LiCa2PO (space group P4/mmm) by MACE-MPA-0 (machine-learned potential) → lowest Γ-point phonon frequency excluding acoustic modes (imaginary reported as negative) 86.81 cm-1
MgY3C (space group Pm-3m), uniaxial [110] strain of +3% by HSE06 → lowest Γ-point phonon frequency excluding acoustic modes (imaginary reported as negative) 73.43 cm-1
Sc3IrRh2Ga3 (space group P-62m) by PBEsol → lowest Γ-point phonon frequency excluding acoustic modes (imaginary reported as negative) 84.63 cm-1, ρab (phonon-limited, 300 K) 47.49 μΩ cm, phonon resistivity ρph parallel to c at T = 300 K 26.99 μΩ cm, EPC constant λ 0.469, mean free path of electrons at 300 K 6.011 nm
CaCoS2O8 (space group C2/m) by HSE06 → lowest Γ-point phonon frequency excluding acoustic modes (imaginary reported as negative) 37.59 cm-1
LaInTeSe (space group Pm) by PET-MAD-S 1.6 (machine-learned potential) → lowest Γ-point phonon frequency excluding acoustic modes (imaginary reported as negative) 42.37 cm-1
Sm3CoSn (space group Pm-3m), on the lattice of La3CoSn by PET-OMat-S (machine-learned potential) → lowest Γ-point phonon frequency excluding acoustic modes (imaginary reported as negative) 44.25 cm-1
ordered Mg0.6Hg0.4Se0.6Te0.4 (space group Cm) by PET-OMat-S (machine-learned potential) → lowest Γ-point phonon frequency excluding acoustic modes (imaginary reported as negative) 20.50 cm-1
Ta4Mo (space group R-3m) by HSE03 → lowest Γ-point phonon frequency excluding acoustic modes (imaginary reported as negative) 123.4 cm-1
Hf5Mo (space group Cmmm) by HISS → lowest Γ-point phonon frequency excluding acoustic modes (imaginary reported as negative) 68.84 cm-1
FrBiF6 (space group R-3) by PET-MAD-S 1.6 (machine-learned potential) → lowest Γ-point phonon frequency excluding acoustic modes (imaginary reported as negative) 47.97 cm-1
ordered SnSe0.5S0.25Te0.25 (space group Cmmm) by PBEsol → lowest Γ-point phonon frequency excluding acoustic modes (imaginary reported as negative) 24.55 cm-1
YSbSe4 (space group P-1), pressure: 0.5 GPa by rVV10 → lowest Γ-point phonon frequency excluding acoustic modes (imaginary reported as negative) 40.23 cm-1
Mg2GeSiSb4 (space group I-4) by PBEsol → lowest Γ-point phonon frequency excluding acoustic modes (imaginary reported as negative) 40.10 cm-1
BeCd3Te3S (space group Cm), in the BeZn3Te3S lattice by r2SCAN → lowest Γ-point phonon frequency excluding acoustic modes (imaginary reported as negative) 17.45 cm-1, mean clamped-ion dielectric constant 7.371, long-wavelength index of refraction (isotropic average) 2.715
carbon dioxide (CO2) (space group P42/mnm), pressure: 2 GPa by r²SCAN+D3(BJ) → lowest Γ-point phonon frequency excluding acoustic modes (imaginary reported as negative) 129.1 cm-1
lead diselenide (PbSe2) (space group I4/mcm) by PET-OMAD-S (machine-learned potential) → lowest Γ-point phonon frequency excluding acoustic modes (imaginary reported as negative) -52.89 cm-1
Ag2AlAsS4 (space group P1), biaxially strained by +1.6% in the (001) plane by PBEsol → lowest Γ-point phonon frequency excluding acoustic modes (imaginary reported as negative) 36.70 cm-1
KLiPtF6 (space group P312) by PBEsol → lowest Γ-point phonon frequency excluding acoustic modes (imaginary reported as negative) 85.97 cm-1, mean clamped-ion dielectric constant 2.206, long-wavelength index of refraction (isotropic average) 1.485, optical birefringence (extraordinary minus ordinary) -0.061
ordered K0.5Na0.5AgC2N2 (space group P2/m), pressure: 4 GPa by r2SCAN → lowest Γ-point phonon frequency excluding acoustic modes (imaginary reported as negative) 29.79 cm-1
ZrCo2As2 (space group I4/mmm) by r2SCAN → lowest Γ-point phonon frequency excluding acoustic modes (imaginary reported as negative) 114.2 cm-1
Ti3RePd2 (space group P4/mmm) by PET-OMat-S (machine-learned potential) → lowest Γ-point phonon frequency excluding acoustic modes (imaginary reported as negative) 74.15 cm-1
ScTi2Co3 (space group P4/mmm) by PBEsol → lowest Γ-point phonon frequency excluding acoustic modes (imaginary reported as negative) 98.93 cm-1
cubic boron arsenide, uniaxial strain ∥ [001]: +3%, transverse dimensions constant by HSE06 → lowest Γ-point phonon frequency excluding acoustic modes (imaginary reported as negative) 694.8 cm-1
GaAlS2Se (space group Cm), +1% biaxial strain in (100), no Poisson relaxation by SG4 → lowest Γ-point phonon frequency excluding acoustic modes (imaginary reported as negative) 81.45 cm-1, mean clamped-ion dielectric constant 6.024, long-wavelength index of refraction (isotropic average) 2.454
WPd2Ag (space group P4/mmm), +1.5% biaxial strain in the (001) plane by r2SCAN → lowest Γ-point phonon frequency excluding acoustic modes (imaginary reported as negative) 90.30 cm-1
B6AsP3Sb2 (space group P1) by PET-MAD-S 1.6+D3(BJ) (machine-learned potential) → lowest Γ-point phonon frequency excluding acoustic modes (imaginary reported as negative) 124.9 cm-1
CaIn2PbBr6 (space group R3) by r2SCAN → lowest Γ-point phonon frequency excluding acoustic modes (imaginary reported as negative) 31.62 cm-1, mean clamped-ion dielectric constant 3.989, long-wavelength index of refraction (isotropic average) 1.997, optical birefringence (extraordinary minus ordinary) -0.041
PtCo3Al4 (space group P4/mmm) by r2SCAN → lowest Γ-point phonon frequency excluding acoustic modes (imaginary reported as negative) 68.65 cm-1
RuGaGe (space group F-43m) by SevenNet-l3i5 (machine-learned potential) → lowest Γ-point phonon frequency excluding acoustic modes (imaginary reported as negative) 113.7 cm-1
CsRbSrS2O8 (space group R3m) by r²SCAN+D3(BJ) → lowest Γ-point phonon frequency excluding acoustic modes (imaginary reported as negative) -47.98 cm-1, mean clamped-ion dielectric constant 2.563, long-wavelength index of refraction (isotropic average) 1.601, optical birefringence (extraordinary minus ordinary) -0.014
RhSn2 (space group Fm-3m), biaxially strained by -1% in the (001) plane by HISS → lowest Γ-point phonon frequency excluding acoustic modes (imaginary reported as negative) 140.9 cm-1
ordered CsLaS0.5Se1.5 (space group P3m1) by optPBE-vdW → lowest Γ-point phonon frequency excluding acoustic modes (imaginary reported as negative) 30.48 cm-1